{"compound": "Ba2Ta4Se3S5", "space_group": "Pmc21, orthorhombic", "method": "r²SCAN+rVV10", "magnetic moment [μB per formula unit]": 0.00}
{"compound": "Co2SO6", "space_group": "P42/mnm, tetragonal", "method": "r2SCAN meta-GGA", "magnetic moment [μB per formula unit]": 0.00}
{"compound": "YZrGe2", "space_group": "Amm2", "method": "DFT (PBE)", "magnetic moment [μB per formula unit]": 0.00}
{"compound": "Li2MoBr6", "space_group": "R-3", "method": "DFT-LDA", "magnetic moment [μB per formula unit]": 2.00}
{"compound": "Cu2MoCl6", "space_group": "R-3", "method": "r²SCAN+D3(BJ)", "remark": "another spin order may be lower", "magnetic moment [μB per formula unit]": 2.00}
{"compound": "BaNi2F6", "space_group": "Pnma, orthorhombic", "method": "r²SCAN+U", "magnetic moment [μB per formula unit]": 0.00}
{"compound": "Be3Sb2P4", "space_group": "P-1, triclinic", "method": "r²SCAN+rVV10", "magnetic moment [μB per formula unit]": 0.00}
{"compound": "CdTiH3F3", "space_group": "Pmmm, orthorhombic", "method": "DFT (PBE)", "magnetic moment [μB per formula unit]": 0.39}